Computed values

| crystal | space group | system | method | result |
|---|---|---|---|---|
| TmBiO3 | R-3 | carriers: electrons | PBEsol, with HSE06's band energies | acoustic phonons' share of the electrons' resistance, to the nearest 5% 5 %; electrons' density-of-states mass on HSE06's bands 0.85 mₑ |
| layered alpha-lithium metaaluminate | - | - | PBEsol, with HSE06's band energies | acoustic phonons' share of the electrons' resistance, to the nearest 5% 15 %; momentum relaxation time of electrons 44 fs; electron mobility from full matrix elements, along the best axis 160 cm²/(V s); size of the Seebeck coefficient with 10¹⁸ electrons per cm³, by that model 360 μV/K; electrons' density-of-states mass on HSE06's bands 0.52 mₑ; electron mobility in the basal plane, where the crystal is tetragonal, trigonal or hexagonal 160 cm²/(V s) |